Calculations on Ag2CdSiSe2S2 (C2) with r2SCAN+rVV10 yield a unit cell volume of 374.9 Å³ and a number of formula units Z of 2.

Calculations on GaIr2Zn (P4/mmm, #123) with r2SCAN-L yield a unit cell volume of 55.68 Å³ and a number of atoms in the cell of 4.

Calculations on Ge3Si6Sn (Imm2, #44) with optPBE-vdW yield a unit cell volume of 457.2 Å³, a number of formula units Z of 2 and a volume per atom of 22.86 Å³.

Calculations on cubic sodium tantalate (Pm-3m, #221) with MACE-MPA-0 (machine-learned potential) yield a unit cell volume (Z = 1) of 63.19 Å³.

With DFT-PBEsol, we obtain for AlInO6Y2 (P2_1/c, #14) a unit cell volume of 229.2 Å³ and a number of formula units Z of 2.

With PET-MAD-S 1.6 (machine-learned potential), we obtain for GePdSiZr (Pmn2_1, #31) a unit cell volume (Z = 2) of 130.4 Å³.

Calculations on Ag3BiCu3Sn (Pmm2, #25) with DFT-PBE yield a unit cell volume of 145.6 Å³ and a number of atoms in the cell of 8.

Calculations on As3LaSb2 (P-6m2, #187) with DFT-r2SCAN yield a unit cell volume of 158.8 Å³ and a number of formula units Z of 1.

With DFT-PBEsol, we obtain for La2Sb (I4/mmm) a unit cell volume of 376.5 Å³ and a number of formula units Z of 4.

Calculations on FeGa2O4 (Imma) with r2SCAN+U yield a unit cell volume of 292.0 Å³ and a number of formula units Z of 4.

With DFT (LDA), we obtain for scandium thiophosphate (P-1, #2) a unit cell volume of 243.6 Å³ and a number of atoms in the cell of 12.

Calculations on AsNbSe2Te2 (P-6m2, #187) with PBE+D3(BJ) yield a unit cell volume (Z = 1) of 141.1 Å³ and a volume per atom of 23.52 Å³.

Calculations on Zr2Hf2S7Se (Cm) with PET-OMat-S+D3(BJ) (machine-learned potential) yield a unit cell volume (24 atoms) of 543.0 Å³.

With r2SCAN+U, we obtain for Bi2MgMnO6 (P2_1/c, #14) a unit cell volume (Z = 2) of 233.4 Å³ and a volume per atom of 11.67 Å³.

Calculations on AgCuPbSiTe4 (I-4, #82) with PET-OMat-S (machine-learned potential) yield a unit cell volume of 516.7 Å³ and a number of formula units Z of 2.

With DFT-r2SCAN, we obtain for As4Ca2ScZr (P2/m, #10) a unit cell volume (8 atoms) of 185.8 Å³.

With DFT-r2SCAN, we obtain for B4CoNa2Rh4 (Fmmm, #69) a unit cell volume of 561.0 Å³ and a number of formula units Z of 4.

Calculations on lithium platinate (C2/m, #12) with DFT-r2SCAN yield a unit cell volume of 222.5 Å³ and a number of atoms in the cell of 24.

Calculations on Al4Co5Fe2Mn (I4/mmm, #139) with r2SCAN+rVV10 yield a unit cell volume of 283.2 Å³ and a number of formula units Z of 2.

Calculations on Ba3MgPa2O9 (P-3m1) with DFT-r2SCAN yield a unit cell volume (15 atoms) of 240.3 Å³ and a volume per atom of 16.02 Å³.

With rVV10, we obtain for V3S2 (I4/mmm) a unit cell volume of 152.2 Å³ and a number of atoms in the cell of 10.

With DFT-PBE, we obtain for CdGeS4Zn (Imma, #74) a unit cell volume of 584.0 Å³ and a number of atoms in the cell of 28.

Calculations on F6MoTl (R-3, #148) with DFT-PBEsol yield a unit cell volume (hexagonal axes, 24 atoms) of 537.2 Å³.

Calculations on PSb3Ti (Pm, #6) with DFT-HSE06 yield a unit cell volume of 117.6 Å³, a number of atoms in the cell of 5 and a volume per atom of 23.52 Å³.